Calculated properties

AlP0.0625Sb0.9375/GaSb on AlAs0.25Sb0.75(110) was studied in HSE06+SOC, where its electron barrier from the first layer into the second equals -0.130 eV, its hole barrier from the first layer into the second equals -0.500 eV, its calculated first layer's gap equals 1.297 eV and its calculated second layer's gap equals 0.668 eV.
Within r2SCAN+rVV10, Sn₃Se₄ (tin selenide) [C2/m, no. 12] is found to have a bulk modulus of 46 GPa.
ZnTa2O6 [C2/m] was studied in PBEsol (remark: without LO-TO splitting), where its highest zone-center phonon frequency equals 855 cm⁻¹.
BiInGa₂S₆ (bismuth indium gallium sulfide) [C2/c, no. 15] was studied in r2SCAN, where its energy above hull equals 46 meV/atom, its cohesive energy equals 3.47 eV/atom, its density equals 4.68 g/cm³ and its formation energy with spin-orbit coupling equals -0.628 eV/atom.
La2TaNbN5 [Cmc21] was studied in r2SCAN, where its density equals 8.18 g/cm³.
Within r2SCAN+rVV10, TaZrCrRu intermetallic [P4mm, no. 99] (on the lattice of TaNbCrRu) is found to have a density of states within about 0.2 eV of the Fermi level of 0.506 states/eV per atom, a mean Fermi velocity of 5.060 10⁵ m/s, a spin polarisation near the Fermi level of -50.33 % and a largest spin moment on one atom of 1.065 μB.
Within r2SCAN, TiNbGa₂ intermetallic [Amm2, no. 38] is found to have a states at the Fermi level of 0.57 per eV per atom.
Within r2SCAN+rVV10 with HSE06 band edges, a FePt (100) [P4/mmm]/KHgF₃ (110) [Pm3̄m] Schottky contact (remark: this method failed a lab check: a barrier's change between two metals on one substrate) is found to have an electron barrier of 0.08 eV and a hole barrier of 2.09 eV.
Pd₂AuBr₆ (palladium gold bromide) [C2/m, no. 12] was studied in HSE06, where its sizes of the largest moments within atomic spheres (Au) equals 0.36 μB.
Within r2SCAN+rVV10, Tl₄PbSe₃ (thallium lead selenide) [I4/mcm, no. 140] is found to have a mean Bader basin volume (Tl) of 27.1 Å³, a mean Bader basin volume (Pb) of 25.2 Å³ and a mean Bader basin volume (Se) of 30.7 Å³.
Within r2SCAN+rVV10, GeSbSe₄ [C2/m, no. 12] is found to have a net magnetic moment of 0.00 μB per atom.
Within r2SCAN, Ag₂Cs₂HfS₃Se [P1, no. 1] is found to have a volume of 30.2 Å³ per atom.
Within r2SCAN+rVV10, YSn2Bi [P4/mmm] is found to have a mean Bader basin volume (Y) of 17.5 Å³, a mean Bader basin volume (Sn) of 29.2 Å³ and a mean Bader basin volume (Bi) of 32.4 Å³.
Within r2SCAN+rVV10, Cs2Cu2ZrSe4 [C222] is found to have a shear modulus of 20 GPa and a Young's modulus of 50 GPa.
Ba2AgZn3Ga4 [P-4m2] was studied in r2SCAN, where its resistivity times mean free path along worst axis equals 23.5 ×10⁻¹⁶ Ω m².
CsLaSe₄Si [P2₁, no. 4] was studied in r2SCAN+rVV10, where its energy above hull equals 0.0 meV/atom, its cohesive energy equals 4.49 eV/atom and its density equals 4.68 g/cm³.
Ge₂SbTe₄(001) [C2/m, no. 12] (terminated by half a layer of Ge, with Te beneath) was studied in r2SCAN+rVV10, where its mean surface energy equals 0.35 J/m² and its mean tensile surface stress averaged over directions equals -0.1 N/m.
Within r2SCAN, Mg₃Ag₁₂Zn intermetallic [P4/mmm, no. 123] is found to have a plasma frequency of 8.01 eV, a rms Fermi velocity of 12.4 ×10⁵ m/s, a resistivity times mean free path of 9.88 ×10⁻¹⁶ Ω m², a lowest plasma frequency of 7.70 eV, a highest plasma frequency of 8.16 eV and a resistivity times mean free path along best axis of 9.57 ×10⁻¹⁶ Ω m².
PtAuS₂ (platinum gold sulfide) [P2/m, no. 10] was studied in LDA, where its calculated band gap equals 0.00 eV.
F(Te) in CdZnTe₂ (cadmium zinc telluride) [Cm, no. 8] (site 2a at 0.68 0 0.53) was studied in r2SCAN+rVV10 with HSE06 band edges, where its zero phonon line (electron capture at charge 0) equals 1.28 eV, its relaxation energy (electron capture at charge 0) equals 0.98 eV, its mean phonon energy (electron capture at charge 0) equals 10 meV, its lower bound on the Huang Rhys factor (electron capture at charge 0) equals 97.0 and its classical barrier to nonradiative capture (electron capture at charge 0) equals 0.02 eV.
VCrRh2 [P4/mmm] was studied in r2SCAN, where its net magnetic moment equals 0.00 μB per atom.
a BN (0001) [P6₃/mmc]/InSb (111)A [F4̄3m] junction, fit 2 was studied in r2SCAN+rVV10, where its work of separation equals 0.316 J/m², its shortest distance across equals 3.53 Å and its interface dipole equals -0.261 eV.
an Al₂O₃ (011̄2) [R3̄c]/TaN (100) [Fm3̄m] junction was studied in r2SCAN+rVV10 (remark: an idealized interface; this method failed its lab check), where its inverse interface capacitance with relaxed ions equals -1.1 m²/F and its added equivalent oxide thickness with relaxed ions equals -0.4 Å.
Within r2SCAN, C₂Hf₄InSi [P6̄m2, no. 187] is found to have a unscreened plasma energy of free electrons of 3.97 eV, a least unscreened plasma energy over polarisations of 3.02 eV, a lowest plasmon of 17.37 eV, a plasmonic quality −ε1/ε2 at 633 nm of 0.10, a sunlight absorbed by an opaque piece of 46 % and a daylight through a 10 nm film of 29 %.